Calculated properties

Crystal	Space group	Functional	Result
SrMnOS	Cmc21	DFT-r2SCAN	electron effective mass along [100] 0.57 m0; electron effective mass along c 1.3 m0; m_e*[010] 1.5 m0
KCrSn2Cl8	P-1	r²SCAN+U+rVV10	m_e* along [10−1] 1.7 m0; effective electron mass at 4° to the b* axis 20 m0; effective electron mass at 15° to the [101] direction 37 m0
Na2BaPbCl6	R3	r²SCAN+rVV10	electron mass m* in the basal (ab) plane 1.3 m0; electron effective mass along c 0.88 m0
Ag2Al2SnS6	C2/m	DFT-r2SCAN	m_e*[010] 0.41 m0; effective electron mass at 20° to the [10−1] direction 0.50 m0; effective electron mass at 10° to the [101] direction 0.89 m0
C24H32N10O10Zn	P-1	r²SCAN+rVV10	effective electron mass at 4° to the [01−1] direction 11 m0; CB effective mass m_e* at 3° from the a* direction 22 m0; effective electron mass at 7° to the [011] direction 31 m0
Li3Nd2HoS6	C2/m	DFT-r2SCAN	electron effective mass at 3° from the normal to the ab plane 0.54 m0; electron mass transverse to that direction 0.46 m0
LaCrO3 (lanthanum orthochromite)	Pnma	r²SCAN+U	m_e*[010] 0.74 m0; electron effective mass along c 1.3 m0; electron effective mass along [100] 1.4 m0
Ag2CuP4O12	C2/c	DFT-r2SCAN	m_e*[010] 27 m0
C17H14O3	Cmc2_1	r²SCAN+rVV10	electron effective mass along [100] 3.2 m0; electron effective mass along c 6.0 m0; m_e*[010] 6.7 m0
CaAgSeI	R-3m	r²SCAN+rVV10	electron mass m* in the basal (ab) plane 0.37 m0; electron effective mass along c 0.44 m0
NiPS3 (nickel hexathiohypodiphosphate)	C2/m	r²SCAN+rVV10	CB effective mass m_e* at 18° from the a* direction 2.5 m0; m_e*[010] 3.0 m0; effective electron mass at 18° to the c direction 7.5 m0
CsRbOsO4	I-4	r²SCAN+rVV10	electron mass m* in the basal (ab) plane 5.7 m0; electron effective mass along c 2.6 m0